Calculated properties

Crystal & Space group & System & Method & Remark & Result \\
\hline
C23H28NO3P & P1 & - & r2SCAN+rVV10 & - & bulk over shear modulus 2.47; longitudinal sound speed 3.73 km/s; transverse sound speed 1.91 km/s; mean sound speed 2.14 km/s; Debye temperature 307 K; minimum lattice thermal conductivity 0.97 W/(m K) \\
HgCd$_2$S$_3$ & #9 & sulfur-on-cadmium antisite, at (0.0, 0.25, 0.5), Wyckoff 4a & r2SCAN+rVV10 with HSE06 band edges & further charges may be stable & zero phonon line (hole capture at charge 0) 0.78 eV; relaxation energy (hole capture at charge 0) 0.45 eV; mean phonon energy (hole capture at charge 0) 19 meV; lower bound on the Huang Rhys factor (hole capture at charge 0) 23.8; classical barrier to nonradiative capture (hole capture at charge 0) 0.06 eV \\